First-principles data

When LaPtSi3 (I4mm) (on the lattice of LaPtGe3) is calculated with PET-OMAD-S (machine-learned potential), the minimum optical phonon frequency ω_min at the Γ point (imaginary modes negative) is 60.98 cm⁻¹.
We ran DFT (r2SCAN) on Y2SH4 (R-3m) and found that its minimum optical phonon frequency ω_min at the Γ point (imaginary modes negative) is 113.5 cm⁻¹, its orientationally averaged electronic relative permittivity εr,∞ is 6.986 and its long-wavelength refractive index n∞ averaged over polarisation directions is 2.643.
When tetragonal Sc2ZnGeN4 (I-4) is calculated with DFT (r2SCAN), the minimum optical phonon frequency ω_min at the Γ point (imaginary modes negative) is 176.9 cm⁻¹, the orientationally averaged electronic relative permittivity εr,∞ is 6.072, the long-wavelength refractive index n∞ averaged over polarisation directions is 2.464 and the refractive index difference ne − no is -0.004.
We ran PET-OMat-S (machine-learned potential) on Lu2AlSi2 (Immm) and found that its minimum optical phonon frequency ω_min at the Γ point (imaginary modes negative) is 94.20 cm⁻¹.
We ran DFT (r2SCAN) on Cu3PS4 (Pmn21) (-1.6% biaxial strain in the (001) plane) and found that its minimum optical phonon frequency ω_min at the Γ point (imaginary modes negative) is 67.62 cm⁻¹, its orientationally averaged electronic relative permittivity εr,∞ is 8.693 and its long-wavelength refractive index n∞ averaged over polarisation directions is 2.948.
We ran DFT (PBEsol) on trigonal ordered CaAuAs0.5P0.5 (P3m1) (+5.4% shear strain between [0001] and [11-20]) and found that its minimum optical phonon frequency ω_min at the Γ point (imaginary modes negative) is 18.68 cm⁻¹.
When Rb2AuF5 (P4/mmm) is calculated with DFT (r2SCAN), the minimum optical phonon frequency ω_min at the Γ point (imaginary modes negative) is -37.59 cm⁻¹.
We ran MACE-MPA-0+D3(BJ) (machine-learned potential) on monoclinic potassium lutetium gallium oxide (K2LuGaO4) (P2/m) and found that its minimum optical phonon frequency ω_min at the Γ point (imaginary modes negative) is 78.87 cm⁻¹.
We ran hybrid DFT (HSE06) on hexagonal titanium oxide (TiO) (P-62m) (+1.5% biaxial strain in the (0001) plane) and found that its minimum optical phonon frequency ω_min at the Γ point (imaginary modes negative) is 257.8 cm⁻¹.
We ran MACE-MPA-0 (machine-learned potential) on tetragonal ordered TiPtNiIn0.5Al0.5 (P-4m2) (at 6 GPa) and found that its minimum optical phonon frequency ω_min at the Γ point (imaginary modes negative) is 77.39 cm⁻¹.
When L21 YPd2Sn (at 2.5 GPa) is calculated with AM05, the minimum optical phonon frequency ω_min at the Γ point (imaginary modes negative) is 74.08 cm⁻¹.
We ran DFT (PBEsol) on monoclinic Cs5F4Br (C2/m) and found that its minimum optical phonon frequency ω_min at the Γ point (imaginary modes negative) is 32.71 cm⁻¹, its orientationally averaged electronic relative permittivity εr,∞ is 2.460 and its long-wavelength refractive index n∞ averaged over polarisation directions is 1.568.
When Cu2B2S3Se (C2) (+1% biaxial strain in the (001) plane) is calculated with DFT (PBEsol), the minimum optical phonon frequency ω_min at the Γ point (imaginary modes negative) is 89.42 cm⁻¹, the orientationally averaged electronic relative permittivity εr,∞ is 9.015 and the long-wavelength refractive index n∞ averaged over polarisation directions is 3.002.
When tetragonal Cr-Mn-Co-Al compound CrMnCo4Al2 (P4/mmm) is calculated with DFT (r2SCAN), the minimum optical phonon frequency ω_min at the Γ point (imaginary modes negative) is 173.4 cm⁻¹.
We ran DFT (r2SCAN) on InGaTe (P3m1) (+2% uniaxial strain along [0001]) and found that its minimum optical phonon frequency ω_min at the Γ point (imaginary modes negative) is 64.69 cm⁻¹.
We ran DFT (r2SCAN) on tetragonal Zr-Ti-Pt compound Zr2TiPt (P4/mmm) and found that its minimum optical phonon frequency ω_min at the Γ point (imaginary modes negative) is 110.3 cm⁻¹.
When tetragonal zirconium arsenide (Zr2As) (I4/mmm) (+2% uniaxial strain along [001], other dimensions held) is calculated with hybrid DFT (HSE06), the minimum optical phonon frequency ω_min at the Γ point (imaginary modes negative) is 97.88 cm⁻¹.
We ran vdW-DF3-opt2 on BaInGeH (P3m1) and found that its minimum optical phonon frequency ω_min at the Γ point (imaginary modes negative) is 90.75 cm⁻¹.
We ran DFT (PBEsol) on Sr5SSe4 (I4/mmm) and found that its minimum optical phonon frequency ω_min at the Γ point (imaginary modes negative) is 42.60 cm⁻¹, its orientationally averaged electronic relative permittivity εr,∞ is 5.285, its long-wavelength refractive index n∞ averaged over polarisation directions is 2.299 and its refractive index difference ne − no is -0.002.
We ran PET-OMat-S (machine-learned potential) on A15 W (+0.75% biaxial strain in the (001) plane) and found that its minimum optical phonon frequency ω_min at the Γ point (imaginary modes negative) is 96.74 cm⁻¹.
We ran DFT (PBEsol) on cubic KTaO3 (+0.75% biaxial strain in the (110) plane) and found that its minimum optical phonon frequency ω_min at the Γ point (imaginary modes negative) is -69.25 cm⁻¹.
We ran hybrid DFT (HSE06) on hexagonal lanthanum palladium copper germanide (La2PdCuGe2) (P-6m2) (at 6 GPa) and found that its minimum optical phonon frequency ω_min at the Γ point (imaginary modes negative) is -39.18 cm⁻¹.
When monoclinic mercury chloride (HgCl3) (C2) is calculated with DFT (PBEsol), the minimum optical phonon frequency ω_min at the Γ point (imaginary modes negative) is -37.46 cm⁻¹, the orientationally averaged electronic relative permittivity εr,∞ is 3.602 and the long-wavelength refractive index n∞ averaged over polarisation directions is 1.898.
When h-BN (-0.5% uniaxial strain along [11-20]) is calculated with GFN1-xTB (tight binding), the minimum optical phonon frequency ω_min at the Γ point (imaginary modes negative) is 10.78 cm⁻¹.
When orthorhombic Pd-Sn compound Pd3Sn (Pmmn) is calculated with hybrid DFT (HSE06), the minimum optical phonon frequency ω_min at the Γ point (imaginary modes negative) is 59.20 cm⁻¹.
We ran hybrid DFT (HSE06) on rhombohedral La-Mg-Ga compound La4Mg3Ga (R-3m) (at 2 GPa) and found that its minimum optical phonon frequency ω_min at the Γ point (imaginary modes negative) is 68.41 cm⁻¹.
When MoP (P-6m2) (+2% biaxial strain in the (11-20) plane, other dimensions held) is calculated with hybrid DFT (HSE06), the minimum optical phonon frequency ω_min at the Γ point (imaginary modes negative) is 385.9 cm⁻¹.
When rhombohedral zirconium ruthenium silicide (ZrRuSi2) (R-3m) (on the lattice of ZrCoSi2) is calculated with hybrid DFT (HSE06), the minimum optical phonon frequency ω_min at the Γ point (imaginary modes negative) is 190.6 cm⁻¹.
We ran DFT (r2SCAN) on FeB-type TiSi (Pnma) and found that its minimum optical phonon frequency ω_min at the Γ point (imaginary modes negative) is 174.0 cm⁻¹.
We ran hybrid DFT (HSE06) on orthorhombic Hf-Pt-Al compound Hf2PtAl3 (Cmmm) and found that its minimum optical phonon frequency ω_min at the Γ point (imaginary modes negative) is 84.45 cm⁻¹.
We ran PET-OMAD-S (machine-learned potential) on trigonal InAl5As3P3 (P3m1) (-2% biaxial strain in the (0001) plane) and found that its minimum optical phonon frequency ω_min at the Γ point (imaginary modes negative) is 33.59 cm⁻¹.
When orthorhombic Al5N4As (Imm2) is calculated with DFT (PBEsol), the minimum optical phonon frequency ω_min at the Γ point (imaginary modes negative) is 115.9 cm⁻¹.